When Cd(0001) on a Sr2PdO3(001) substrate is calculated with r2SCAN+rVV10 (remark: this method failed a lab check: work of separation), the W_sep is 0.69 J m-2.
When VIr2Zn2 (space group Cmmm, no. 65) is calculated with r2SCAN, the free-carrier plasma frequency is 5.33 eV, the v_F,rms is 5.50 ×10⁵ m/s, the ρλ is 10.5 ×10⁻¹⁶ Ω m², the ω_p,min is 4.94 eV, the Drude plasma energy (maximum over directions) is 5.58 eV and the ρ_0λ along the best axis is 9.43 ×10⁻¹⁶ Ω m².
We ran r2SCAN on HfFe6Sn6 (space group P6/mmm) and found that its total magnetic moment per atom is 0.00 μB per atom.
When pyrite-type MnTe2 is calculated with r2SCAN+rVV10, the formation enthalpy is -0.41 eV per atom. When it is measured, the formation enthalpy is -125.6 kJ/mol.
When a Sn vacancy defect in ZnSn2O5 (space group Cmcm, no. 63) is calculated with r2SCAN with HSE06 band edges (remark: further charges may be stable), the ZPL for capture of a valence-band hole (initial charge state -1) is 1.92 eV and the ΔE_b (classical, nonradiative hole capture, q = -1) is 0.01 eV.
We ran PBEsol on Cu2MgSiSeSTe2 (space group Cm, no. 8) (remark: doubtful) and found that its static relative permittivity is 12.0.
We ran HSE06 on L12 PtAu3 and found that its volume per atom is 16.9 A^3/atom.
When the 2p core orbital of magnesium in Mg2VO3 (space group P-3m1, no. 164) (reference: magnesium, in space group 194) is calculated with r2SCAN, the E_B referred to the valence-band maximum (VBM) is 51.25 eV, the BE shift is 1.75 eV, the core-level shift excluding final-state screening is -0.33 eV and the screening contribution to ΔE_B is 2.08 eV.